[r2SCAN+rVV10] orthorhombic SnGe2TeSe2 (space group Cmc21, orthorhombic): average partial charge on tin by Bader partitioning = 0.76 e, average partial charge on germanium by Bader partitioning = 0.64 e, average partial charge on tellurium by Bader partitioning = -0.58 e, average partial charge on selenium by Bader partitioning = -0.72 e